Calculated properties

Ni2PtGa3 (Cmmm)
functional: r²SCAN
mass per unit volume: 9.54 g/cm^3
formation energy with respect to competing phases: 11 meV per atom
cohesive energy E$_c$: 4.40 eV atom⁻¹
total density of states (TDOS) at E$_F$: 0.35 per eV per atom

Cu$_5$AlO$_3$S (P1, No. 1)
functional: r²SCAN+rVV10
mass per unit volume: 6.14 g/cm^3
formation energy with respect to competing phases: 94 meV per atom
cohesive energy E$_c$: 4.69 eV atom⁻¹
total density of states (TDOS) at E$_F$: 0.12 per eV per atom